Calculated properties

At the LDA level, SnSi6C (P3m1, no. 156) shows a unit-cell volume (8 atoms) of 149.9 Å³.